DFT results

Task: estimate the MACE-MPA-0 (machine-learned potential) result for monoclinic HfZr2S2TeSe3 (space group Cm) (remark: doubtful: it includes the strain energy of another functional's geometry).
Answer: mixing enthalpy with respect to Cm HfZr2S2Se4 and Cm HfZr2S2Te4 3.154 meV atom⁻¹